First-principles data

Within DFT (r2SCAN), cubic inverse perovskite Ca3SiO is found to have a cell volume of 103.6 Å³ and a number of atoms in the cell of 5.
Within DFT (r2SCAN), Ga3InN3As (Cm, monoclinic) is found to have a cell volume of 235.1 Å³ and a number of formula units Z of 2.
SrCaCdF6 (Imm2) was studied in DFT (r2SCAN), where its cell volume equals 255.1 Å³ and its number of atoms in the cell equals 18.
Within r²SCAN+SOC, tiemannite (HgSe) is found to have a cell volume (Z = 4) of 233.9 Å³ and a volume per atom of 29.24 Å³.